{"formula": "LaMg2Co", "sg": "Cmcm", "xc": "r2SCAN", "formation energy relative to the convex hull [meV/atom]": 107, "energy of cohesion [eV/atom]": 3.03, "DOS at the Fermi level [per eV per atom]": 0.50, "bare linear specific-heat coefficient γb [mJ/(mol K²)]": 4.72, "calculated density [g/cc]": 4.46}
{"formula": "Hf4Pd15Au", "sg": "P4/mmm", "xc": "r2SCAN", "formation energy relative to the convex hull [meV/atom]": 0.0, "energy of cohesion [eV/atom]": 5.26, "DOS at the Fermi level [per eV per atom]": 0.20, "bare linear specific-heat coefficient γb [mJ/(mol K²)]": 9.4, "calculated density [g/cc]": 13.21, "formation energy with SOC [eV/atom]": -0.745}
{"formula": "MgHfNiPt", "sg": "F-43m", "xc": "r2SCAN", "formation energy relative to the convex hull [meV/atom]": 64, "energy of cohesion [eV/atom]": 5.32, "DOS at the Fermi level [per eV per atom]": 0.46, "bare linear specific-heat coefficient γb [mJ/(mol K²)]": 4.32, "calculated density [g/cc]": 11.91, "formation energy with SOC [eV/atom]": -0.713}
{"formula": "Ba₈Au₂In₃", "sg": "Cmmm, #65", "xc": "r2SCAN", "formation energy relative to the convex hull [meV/atom]": 90, "energy of cohesion [eV/atom]": 2.79, "DOS at the Fermi level [per eV per atom]": 0.95, "bare linear specific-heat coefficient γb [mJ/(mol K²)]": 29.1, "calculated density [g/cc]": 5.64, "formation energy with SOC [eV/atom]": -0.459}